Computed values

ScZrRuCu (Imm2) by PBEsol+DMFT -> electronic heat capacity coefficient γ 6.232 mJ/(mol K²)
Zr3Ni20B6 (Fm-3m) by r²SCAN -> vibrational entropy (50 K) 32 J/(mol K), vibrational entropy (100 K) 165 J/(mol K), vibrational entropy (200 K) 461 J/(mol K), vibrational entropy (298 K) 693 J/(mol K), vibrational entropy (600 K) 1157 J/(mol K), vibrational entropy (1000 K) 1520 J/(mol K)
PdZnSb2 (P-3m1) by PBEsol+DMFT -> electronic heat capacity coefficient γ 3.472 mJ/(mol K²)
Mg2Pt3Zn (P-3m1) by r²SCAN -> energy above hull 46 meV/atom, cohesive energy 4.43 eV/atom, states at Fermi level 0.50 per eV per atom, unenhanced Sommerfeld coefficient 7.02 mJ/(mol K²), density 12.97 g/cm³, formation energy with spin-orbit coupling -0.740 eV/atom
TiAgZnAl (F-43m) by PBEsol+DMFT -> electronic heat capacity coefficient γ 6.472 mJ/(mol K²)
Ca6Sn2ON (Fm-3m) by r²SCAN -> energy above hull 0.0 meV/atom, cohesive energy 4.06 eV/atom, states at Fermi level 0.47 per eV per atom, unenhanced Sommerfeld coefficient 11.1 mJ/(mol K²), density 3.70 g/cm³, formation energy with spin-orbit coupling -1.400 eV/atom
TiPd3Au2 (Cmmm) by r²SCAN -> energy above hull 0.0 meV/atom, cohesive energy 4.43 eV/atom, states at Fermi level 0.46 per eV per atom, unenhanced Sommerfeld coefficient 6.54 mJ/(mol K²), density 13.42 g/cm³, formation energy with spin-orbit coupling -0.467 eV/atom
Ca2Ir3Al (P6_3/mmc) by r²SCAN -> energy above hull 28 meV/atom, cohesive energy 5.50 eV/atom, states at Fermi level 0.54 per eV per atom, unenhanced Sommerfeld coefficient 7.62 mJ/(mol K²), density 10.66 g/cm³, formation energy with spin-orbit coupling -0.636 eV/atom